First-principles data

1. spinel Y2MgS4 (Fd-3m), electrons: r2SCAN + spin-orbit coupling Seebeck coefficient S at T = 300 K and doping concentration 1e+18 cm⁻³ -394 uV/K, Seebeck coefficient S at T = 300 K and doping concentration 1e+19 cm⁻³ -204 uV/K, Seebeck coefficient S at T = 300 K and doping concentration 1e+20 cm⁻³ -66 uV/K
2. NaAl(CO3)(OH)2 (sodium aluminum carbonate hydroxide) (Imma), electron carriers: HSE06 + spin-orbit coupling Seebeck coefficient S at T = 300 K and doping concentration 1e+18 cm⁻³ -419 uV/K, Seebeck coefficient S at T = 300 K and doping concentration 1e+19 cm⁻³ -227 uV/K, Seebeck coefficient S at T = 300 K and doping concentration 1e+20 cm⁻³ -78 uV/K, Seebeck coefficient S at T = 300 K and doping concentration 1e+21 cm⁻³ -31 uV/K
3. MoS2 (molybdenum(IV) sulfide) (P63/mmc), p-type conduction: r2SCAN + spin-orbit coupling Seebeck coefficient S at T = 300 K and doping concentration 1e+18 cm⁻³ 493 uV/K, Seebeck coefficient S at T = 300 K and doping concentration 1e+19 cm⁻³ 296 uV/K, Seebeck coefficient S at T = 300 K and doping concentration 1e+21 cm⁻³ 33 uV/K
4. B2 RhGa (Pm-3m), electron carriers: HSE06 + spin-orbit coupling Seebeck coefficient S at T = 300 K and doping concentration 1e+18 cm⁻³ -3 uV/K, Seebeck coefficient S at T = 300 K and doping concentration 1e+19 cm⁻³ -3 uV/K, Seebeck coefficient S at T = 300 K and doping concentration 1e+20 cm⁻³ -3 uV/K, Seebeck coefficient S at T = 300 K and doping concentration 1e+21 cm⁻³ -3 uV/K
5. CaCuScTe3 (P21/m), electron carriers: HSE06 + spin-orbit coupling Seebeck coefficient S at T = 300 K and doping concentration 1e+18 cm⁻³ -462 uV/K, Seebeck coefficient S at T = 300 K and doping concentration 1e+19 cm⁻³ -266 uV/K, Seebeck coefficient S at T = 300 K and doping concentration 1e+20 cm⁻³ -84 uV/K
6. strontianite (strontium carbonate) (Pnma), p-type conduction: HSE06 + spin-orbit coupling Seebeck coefficient S at T = 300 K and doping concentration 1e+18 cm⁻³ 703 uV/K, Seebeck coefficient S at T = 300 K and doping concentration 1e+19 cm⁻³ 505 uV/K, Seebeck coefficient S at T = 300 K and doping concentration 1e+20 cm⁻³ 308 uV/K, Seebeck coefficient S at T = 300 K and doping concentration 1e+21 cm⁻³ 125 uV/K
7. Cd3TeO6 (R-3), electrons: HSE06 + spin-orbit coupling Seebeck coefficient S at T = 300 K and doping concentration 1e+18 cm⁻³ -320 uV/K, Seebeck coefficient S at T = 300 K and doping concentration 1e+19 cm⁻³ -141 uV/K, Seebeck coefficient S at T = 300 K and doping concentration 1e+20 cm⁻³ -38 uV/K
8. MgIn2GeN4 (I-42m), p-type conduction: r2SCAN + spin-orbit coupling (remark: The undoped crystal's own electrons and holes change the coefficient by 10 μV/K or more up to 10¹⁸ per cm³ at 900 K, and the second set's often at heavier doping and lower temperature too. Those values hang on the gap, and on giving electrons and holes the same relaxation time. r2SCAN usually makes a gap too narrow. HSE06 gives these bands a gap of 1.94 eV) Seebeck coefficient S at T = 300 K and doping concentration 1e+18 cm⁻³ 595 uV/K, Seebeck coefficient S at T = 300 K and doping concentration 1e+19 cm⁻³ 398 uV/K, Seebeck coefficient S at T = 300 K and doping concentration 1e+20 cm⁻³ 212 uV/K, Seebeck coefficient S at T = 300 K and doping concentration 1e+21 cm⁻³ 102 uV/K
9. Be2GeSiAs4 (I-4), holes: HSE06 + spin-orbit coupling Seebeck coefficient S at T = 300 K and doping concentration 1e+18 cm⁻³ 432 uV/K, Seebeck coefficient S at T = 300 K and doping concentration 1e+19 cm⁻³ 246 uV/K, Seebeck coefficient S at T = 300 K and doping concentration 1e+20 cm⁻³ 101 uV/K, Seebeck coefficient S at T = 300 K and doping concentration 1e+21 cm⁻³ 35 uV/K
10. rock salt calcium monoselenide (Fm-3m), p-type conduction: HSE06 + spin-orbit coupling Seebeck coefficient S at T = 300 K and doping concentration 1e+18 cm⁻³ 481 uV/K, Seebeck coefficient S at T = 300 K and doping concentration 1e+19 cm⁻³ 286 uV/K, Seebeck coefficient S at T = 300 K and doping concentration 1e+20 cm⁻³ 114 uV/K, Seebeck coefficient S at T = 300 K and doping concentration 1e+21 cm⁻³ 31 uV/K
11. Pb2As3O6Br (P21/m), holes: HSE06 + spin-orbit coupling Seebeck coefficient S at T = 300 K and doping concentration 1e+18 cm⁻³ 622 uV/K, Seebeck coefficient S at T = 300 K and doping concentration 1e+19 cm⁻³ 425 uV/K, Seebeck coefficient S at T = 300 K and doping concentration 1e+20 cm⁻³ 233 uV/K, Seebeck coefficient S at T = 300 K and doping concentration 1e+21 cm⁻³ 78 uV/K
12. Ag3Sc(PO4)2 (C2/m), p-type conduction: r2SCAN + spin-orbit coupling (remark: The holes are so heavy that they may hop rather than move in bands, which the calculation assumes) Seebeck coefficient S at T = 300 K and doping concentration 1e+18 cm⁻³ 780 uV/K, Seebeck coefficient S at T = 300 K and doping concentration 1e+19 cm⁻³ 582 uV/K, Seebeck coefficient S at T = 300 K and doping concentration 1e+20 cm⁻³ 384 uV/K, Seebeck coefficient S at T = 300 K and doping concentration 1e+21 cm⁻³ 185 uV/K
13. elemental silicon-I, p-type conduction: r2SCAN + spin-orbit coupling (remark: The undoped crystal's own electrons and holes change the coefficient by 10 μV/K or more up to 10¹⁹ per cm³ at 900 K, and the second set's often at heavier doping and lower temperature too. Those values hang on the gap, and on giving electrons and holes the same relaxation time. r2SCAN usually makes a gap too narrow. HSE06 gives these bands a gap of 1.13 eV) Seebeck coefficient S at T = 300 K and doping concentration 1e+18 cm⁻³ 505 uV/K, Seebeck coefficient S at T = 300 K and doping concentration 1e+19 cm⁻³ 311 uV/K, Seebeck coefficient S at T = 300 K and doping concentration 1e+20 cm⁻³ 137 uV/K, Seebeck coefficient S at T = 300 K and doping concentration 1e+21 cm⁻³ 35 uV/K
14. La6ZnGe2S14 (P3), electrons: HSE06 + spin-orbit coupling Seebeck coefficient S at T = 300 K and doping concentration 1e+18 cm⁻³ -526 uV/K, Seebeck coefficient S at T = 300 K and doping concentration 1e+19 cm⁻³ -330 uV/K, Seebeck coefficient S at T = 300 K and doping concentration 1e+20 cm⁻³ -148 uV/K
15. GeTe2 (germanium ditelluride) (I-42d), p-type conduction: HSE06 + spin-orbit coupling Seebeck coefficient S at T = 300 K and doping concentration 1e+18 cm⁻³ 375 uV/K, Seebeck coefficient S at T = 300 K and doping concentration 1e+19 cm⁻³ 194 uV/K, Seebeck coefficient S at T = 300 K and doping concentration 1e+20 cm⁻³ 81 uV/K, Seebeck coefficient S at T = 300 K and doping concentration 1e+21 cm⁻³ 38 uV/K
16. TbRhSi3 (I4mm), p-type conduction: hybrid DFT (HSE06) Seebeck coefficient S at T = 300 K and doping concentration 1e+18 cm⁻³ 2 uV/K, Seebeck coefficient S at T = 300 K and doping concentration 1e+19 cm⁻³ 2 uV/K, Seebeck coefficient S at T = 300 K and doping concentration 1e+20 cm⁻³ 2 uV/K, Seebeck coefficient S at T = 300 K and doping concentration 1e+21 cm⁻³ 1 uV/K